First-principles data

Crystal  Symmetry  System  Functional  Electron mobility μe at 900 K along the second-highest-mobility axis (AMSET) [cm² V⁻¹ s⁻¹]  Polar optical phonon (POP) fraction of intrinsic electron scattering at 900 K [%]  Electron POP scattering rate at 900 K (undoped crystal) [per ps]  μn from AMSET at 900 K and 10¹⁹ electrons/cm³ [cm² V⁻¹ s⁻¹]  AMSET n-type conductivity at 900 K for n = 10¹⁹ cm⁻³ [S/cm]  Maximum n-type power factor along the best axis at 900 K (AMSET) [μW/(cm K²)]
hexagonal scandium aluminate (ScAlO₃)  P6₃cm  temperature: 900, carriers: electrons, doping: 19  DFT (r2SCAN)  0.0  96  757.2  0.0  0.00  2.0